Calculated properties

Within DFT-PBE, rhombohedral TiWC₂ (R3̄m) is found to have a cell volume V (hexagonal axes, 12 atoms) of 123.4 Å³. Within DFT-PBEsol, cubic Cd₃MgTe₄ (P4̄3m) is found to have a cell volume of 271.6 Å³, a number of formula units Z of 1 and a volume per atom of 33.95 Å³. tetragonal Cu₂Mn₂N (P4/mmm) was studied in DFT (LDA), where its unit cell volume (5 atoms) equals 53.94 Å³. Within DFT-PBE, hexagonal GaMgSc (P6̄2m) is found to have a unit cell volume of 181.8 Å³ and a number of formula units Z of 3.